Calculated properties

We ran rigid-ion Morse (force field) on perovskite MgGeO3 and found that its unit cell volume (Z = 4) is 187.9 Å³.
When MoAgSi2 (space group P4/nmm) is calculated with DFT (r2SCAN), the unit cell volume (80 atoms) is 1154 Å³ and the volume per atom is 14.42 Å³.
When orthorhombic MgHg4Zn2S7 (space group Imm2) is calculated with SevenNet-l3i5+D3(BJ) (machine-learned potential), the unit cell volume is 657.1 Å³, the number of atoms in the cell is 28 and the volume per atom is 23.47 Å³.
We ran DFT (r2SCAN) on monoclinic CaHfGe2 (space group P2_1/m) and found that its unit cell volume is 165.3 Å³, its number of atoms in the cell is 8 and its volume per atom is 20.66 Å³.
We ran DFT (PBEsol) on NbTiMo2 (space group Cmmm) and found that its unit cell volume is 126.7 Å³ and its number of atoms in the cell is 8.
When HBO2 (space group R3) is calculated with r2SCAN+rVV10, the unit cell volume (hexagonal axes) is 261.7 Å³ and the number of formula units Z is 9.
We ran DFT (PBEsol) on IrCuAl2 (space group P63mc) and found that its unit cell volume (Z = 2) is 115.3 Å³.
When MgNi2AuN (space group P4/mmm) is calculated with DFT (r2SCAN), the unit cell volume (Z = 1) is 60.06 Å³ and the volume per atom is 12.01 Å³.
We ran rev-vdW-DF2 on hexagonal LiSnF3 (space group P6_3mc) and found that its unit cell volume is 139.1 Å³, its number of formula units Z is 2 and its volume per atom is 13.91 Å³.
When hexagonal ScCuSi (space group P6_3/mmc) is calculated with DFT (PBEsol), the unit cell volume (6 atoms) is 92.56 Å³.
We ran CHGNet 0.3.0 (machine-learned potential) on trigonal BeZn2Se2Te (space group P3m1) and found that its unit cell volume is 138.7 Å³, its number of atoms in the cell is 6 and its volume per atom is 23.12 Å³.
We ran DFT (r2SCAN) on hexagonal Sm6MoTe2 (space group P-62m) and found that its unit cell volume (Z = 1) is 261.3 Å³.
When TaW2Co3P3 (space group Amm2) is calculated with DFT (PBE), the unit cell volume is 224.5 Å³ and the number of formula units Z is 2.
When orthorhombic Al5PAs2Sb2 (space group Imm2) is calculated with r2SCANh, the unit cell volume is 493.2 Å³, the number of atoms in the cell is 20 and the volume per atom is 24.66 Å³.
We ran HSE12s on tetragonal TaAu3 (space group P4/mmm) and found that its unit cell volume (Z = 1) is 69.77 Å³ and its volume per atom is 17.44 Å³.
We ran GFN1-xTB (tight binding) on rhombohedral SiSn (space group R-3m) and found that its unit cell volume (hexagonal axes) is 317.8 Å³ and its number of formula units Z is 6.
We ran DFT (r2SCAN) on perovskite KMgH3 and found that its unit cell volume is 63.60 Å³ and its number of atoms in the cell is 5.
We ran hybrid DFT (HSE06) on monoclinic Pt8Sb (space group C2/m) and found that its unit cell volume (Z = 2) is 280.9 Å³.
We ran PET-OMat-S (machine-learned potential) on tetragonal CaZn3Al (space group I4mm) and found that its unit cell volume is 197.2 Å³ and its number of atoms in the cell is 10.
We ran DFT (PBEsol) on hexagonal Zr2Ru2AsP (space group P-6) and found that its unit cell volume (18 atoms) is 279.6 Å³.
We ran AM05 on WC-type NbN and found that its unit cell volume (Z = 1) is 21.58 Å³.
We ran DFT (PBEsol) on TiWC2 (space group Pmm2) and found that its unit cell volume (Z = 1) is 41.73 Å³.
We ran DFT (PBEsol) on Mg4TeSeS2 (space group Cm) and found that its unit cell volume (16 atoms) is 412.6 Å³.
When rhombohedral Mg4ZnGe4Te9 (space group R3m) is calculated with r2SCANh, the unit cell volume (hexagonal axes, Z = 3) is 1658 Å³ and the volume per atom is 30.71 Å³.